Simulation summary

At the PBEsol level, CsCl-type IrAl shows a unit cell volume (2 atoms) of 26.72 Å³.
According to GAM, monoclinic As1 Cd1 Ge1 Sb1 (Cc) has a unit cell volume (16 atoms) of 495.1 Å³ and a volume per atom of 30.95 Å³.
According to r2SCAN, SrRuZnH6 (R3m) has a unit cell volume (hexagonal axes) of 292.0 Å³ and a number of atoms in the cell of 27.
At the PBEsol level, orthorhombic Cd1 Hg2 S1 Te2 (C222) shows a unit cell volume of 332.4 Å³, a number of atoms in the cell of 12 and a volume per atom of 27.70 Å³.
According to LDA, rhombohedral Al1 B1 Sb2 (R3m) has a unit cell volume (hexagonal axes) of 273.1 Å³, a number of atoms in the cell of 12 and a volume per atom of 22.76 Å³.
At the r2SCAN level, cubic H3 Lu1 Tl1 (Pm$\bar{3}$m) shows a unit cell volume of 67.90 Å³, a number of atoms in the cell of 5 and a volume per atom of 13.58 Å³.
According to r2SCAN, orthorhombic As1 Cu1 Ge1 S1 (Pca2$_1$) has a unit cell volume of 321.1 Å³, a number of formula units Z of 4 and a volume per atom of 20.07 Å³.
At the r2SCAN level, tetragonal Ga1 Pt1 (P4/mmm) shows a unit cell volume of 29.80 Å³ and a number of atoms in the cell of 2.
According to r2SCAN+D4, triclinic C$_{26}$H$_{26}$O$_2$N$_{10}$S$_{14}$ (P$\bar{1}$) has a unit cell volume of 960.2 Å³, a number of formula units Z of 1 and a volume per atom of 12.31 Å³.
At the r2SCAN level, Mo$_2$AlC MAX phase shows a unit cell volume (8 atoms) of 105.7 Å³.
According to r2SCAN, orthorhombic O3 Tl2 Zr1 (Pnma) has a unit cell volume of 531.4 Å³ and a number of formula units Z of 4.
At the r2SCAN+rVV10 level, orthorhombic gadolinium(III) sulfide (Pnma) shows a unit cell volume of 439.4 Å³ and a number of formula units Z of 4.
At the r2SCAN+rVV10 level, cubic elemental sodium (Im$\bar{3}$m) shows a unit cell volume of 74.56 Å³ and a number of atoms in the cell of 2.
At the r2SCAN+U level, trigonal I1 Na1 Ni1 O6 (P312) shows a unit cell volume (9 atoms) of 109.4 Å³.
At the HSE12s level, monoclinic Ag3 In2 (C2/m) shows a unit cell volume of 211.1 Å³ and a number of formula units Z of 2.
At the r2SCAN level, cubic Ag1 Cu3 O12 Ta4 (Im$\bar{3}$) shows a unit cell volume (Z = 2) of 443.2 Å³.
According to WC, tetragonal Cd1 K1 O4 P1 (I$\bar{4}$) has a unit cell volume of 250.3 Å³, a number of atoms in the cell of 14 and a volume per atom of 17.88 Å³.
At the r2SCAN level, rhombohedral Al1 Ga4 Zn2 (R$\bar{3}$m) shows a unit cell volume (hexagonal axes) of 356.2 Å³, a number of atoms in the cell of 21 and a volume per atom of 16.96 Å³.
At the rev-vdW-DF2 level, monoclinic Cu2 S3 Se1 V1 (Cm) shows a unit cell volume of 295.3 Å³ and a number of atoms in the cell of 14.
At the PET-OMat-S (machine-learned potential) level, Cs2HgS2 (I4/mmm) shows a unit cell volume (10 atoms) of 448.9 Å³.
According to PBEsol, rhombohedral Al1 Ga1 In2 O6 (R3) has a unit cell volume (hexagonal axes, 30 atoms) of 326.7 Å³.
At the WC level, tetragonal K2 Nb1 O6 Ta1 (I4mm) shows a unit cell volume of 254.5 Å³, a number of atoms in the cell of 20 and a volume per atom of 12.73 Å³.
At the SCAN level, vacancy-ordered double perovskite cesium hexabromozirconate (Fm$\bar{3}$m) shows a unit cell volume (36 atoms) of 1300 Å³.
At the r2SCAN+rVV10 level, hexagonal Al1 As2 B1 (P$\bar{6}$m2) shows a unit cell volume (4 atoms) of 95.43 Å³.